DFT results

Fm-3m ThN(100)/Fm-3m NiO(100) interface | r2SCAN+rVV10 with HSE06 band edges (remark: this method failed a lab check: a barrier's change between two metals on one substrate) | n-type SBH: 2.47 eV | p-type SBH: 2.15 eV
Fm-3m TiN(100)/I4/mcm KN3(001) interface | r2SCAN+rVV10 with HSE06 band edges (remark: this method failed a lab check: a barrier's change between two metals on one substrate) | n-type SBH: 1.09 eV | p-type SBH: 4.43 eV
Mo3Ge on O-terminated diamond(001) | r2SCAN with HSE06 band edges (remark: this method failed its lab check) | n-type SBH: 2.91 eV | p-type SBH: 2.38 eV
Pt2Ga3 on ZnO(000-1) | r2SCAN with HSE06 band edges (remark: this method failed its lab check) | n-type SBH: 0.15 eV | p-type SBH: 2.35 eV
Pm-3m HoTl(110)/Ima2 Ca2Al2O5(010) interface | r2SCAN+rVV10 with HSE06 band edges (remark: this method failed a lab check: a barrier's change between two metals on one substrate; 4f levels left out) | n-type SBH: 1.60 eV | p-type SBH: 3.69 eV
Cu(111) on TiO2-ended SrTiO3(001) (cubic perovskite structure) | r2SCAN+rVV10 with HSE06 band edges | n-type SBH: 0.33 eV
Hf5Sn3 on ZnO(0001) | r2SCAN with HSE06 band edges (remark: this method failed its lab check) | n-type SBH: -1.08 eV | p-type SBH: 3.58 eV
WSSe monolayer (S side down)/Nb(110) | r2SCAN+rVV10 with HSE06 band edges (remark: this method failed a lab check: a barrier's change between two contacts, against spectra) | n-type SBH: 0.605 eV | p-type SBH: 1.325 eV